r2SCAN+rVV10 gives In0.4Zn0.37Zr0.23Ox glass (remark: a learned potential made the glass) a S_vib(300 K) of 2.68 k_B per atom and an energy of zero-point motion of 60.5 meV per atom.

DFT-r2SCAN predicts that glassy Co0.59Zr0.2Fe0.15B0.06 (remark: a learned potential made the glass) has a S_vib(300 K) of 3.68 k_B per atom and an energy of zero-point motion of 36.6 meV per atom.

DFT-r2SCAN gives glassy Co0.73Hf0.13Mo0.08B0.06 (remark: a learned potential made the glass) a S_vib(300 K) of 3.75 k_B per atom and an energy of zero-point motion of 36.2 meV per atom.

r2SCAN+rVV10 gives Hf0.48Al0.28Si0.24Ox glass (remark: a learned potential made the glass) a S_vib(300 K) of 2.02 k_B per atom and an energy of zero-point motion of 82.7 meV per atom.

r2SCAN+rVV10 gives aluminum lanthanum boron silicon oxynitride glass (Al0.48La0.23B0.16Si0.13O0.935N0.42) (remark: a learned potential made the glass) a S_vib(300 K) of 1.88 k_B per atom and an energy of zero-point motion of 91.3 meV per atom.

r2SCAN+rVV10 gives Se0.56Te0.31As0.13 glass (remark: a learned potential made the glass) a S_vib(300 K) of 5.58 k_B per atom and an energy of zero-point motion of 21.8 meV per atom.

r2SCAN+rVV10 gives Si0.4Al0.36La0.24Ox glass (remark: a learned potential made the glass) a S_vib(300 K) of 2.01 k_B per atom and an energy of zero-point motion of 88.0 meV per atom.

DFT-r2SCAN predicts that glassy Co0.61Fe0.23P0.16 (remark: a learned potential made the glass) has a S_vib(300 K) of 3.43 k_B per atom and an energy of zero-point motion of 39.5 meV per atom.

r2SCAN+rVV10 gives silicon magnesium oxynitride glass (Si0.85Mg0.15O0.74N0.74) (remark: a learned potential made the glass) a S_vib(300 K) of 1.46 k_B per atom and an energy of zero-point motion of 104 meV per atom.

r2SCAN+rVV10 predicts that Si0.65La0.3B0.05Ox glass (remark: a learned potential made the glass) has a S_vib(300 K) of 2.08 k_B per atom and an energy of zero-point motion of 90.9 meV per atom.

r2SCAN+rVV10 gives Al0.61Ti0.29La0.1Ox glass (remark: a learned potential made the glass) a S_vib(300 K) of 1.85 k_B per atom and an energy of zero-point motion of 82.3 meV per atom.

r2SCAN+rVV10 gives Ge0.31Te0.3Si0.22Se0.17 glass (remark: a learned potential made the glass) a S_vib(300 K) of 4.56 k_B per atom and an energy of zero-point motion of 32.1 meV per atom.

r2SCAN+rVV10 predicts that amorphous Sb24Ge10Se66 (remark: a learned potential made the glass) has a S_vib(300 K) of 5.21 k_B per atom and an energy of zero-point motion of 24.3 meV per atom.

r2SCAN+rVV10 gives Ti0.61Pb0.39Ox glass (remark: a learned potential made the glass) a S_vib(300 K) of 2.80 k_B per atom and an energy of zero-point motion of 63.2 meV per atom.

r2SCAN+rVV10 predicts that Hf0.48Y0.26Al0.2Zr0.06Ox glass (remark: a learned potential made the glass) has a S_vib(300 K) of 2.32 k_B per atom and an energy of zero-point motion of 69.8 meV per atom.

r2SCAN+rVV10 predicts that Te0.68Se0.16Ge0.11Si0.05 glass (remark: a learned potential made the glass) has a S_vib(300 K) of 5.68 k_B per atom and an energy of zero-point motion of 21.8 meV per atom.

r2SCAN+rVV10 predicts that silicon boron oxynitride glass (Si0.62B0.38O1.102N0.472) (remark: a learned potential made the glass; the cells have voids) has a S_vib(300 K) of 1.43 k_B per atom and an energy of zero-point motion of 117 meV per atom.

r2SCAN+rVV10 gives Te0.58Ge0.24As0.1Se0.08 glass (remark: a learned potential made the glass) a S_vib(300 K) of 5.56 k_B per atom and an energy of zero-point motion of 21.5 meV per atom.

r2SCAN+rVV10 gives amorphous Si63Mg37 oxide (remark: a learned potential made the glass) a S_vib(300 K) of 1.77 k_B per atom and an energy of zero-point motion of 95.3 meV per atom.

r2SCAN+rVV10 gives silicon boron oxynitride glass (Si0.52B0.48O1.258N0.334) (remark: a learned potential made the glass) a S_vib(300 K) of 1.54 k_B per atom and an energy of zero-point motion of 118 meV per atom.

r2SCAN+rVV10 predicts that Zr0.68Hf0.16Y0.16Ox glass (remark: a learned potential made the glass) has a S_vib(300 K) of 2.33 k_B per atom and an energy of zero-point motion of 66.8 meV per atom.

r2SCAN+rVV10 predicts that SiBCH glass (atomic ratio Si:B:C:H = 52:7:23:18, mass density 1.902 g cm⁻³) (remark: a learned potential made the glass) has a S_vib(300 K) of 1.66 k_B per atom and an energy of zero-point motion of 111 meV per atom.

DFT-r2SCAN predicts that amorphous Fe66Co19P15 (remark: a learned potential made the glass) has a S_vib(300 K) of 3.49 k_B per atom and an energy of zero-point motion of 38.7 meV per atom.

r2SCAN+rVV10 predicts that Sn0.69Ga0.31Ox glass (remark: a learned potential made the glass) has a S_vib(300 K) of 2.32 k_B per atom and an energy of zero-point motion of 69.8 meV per atom.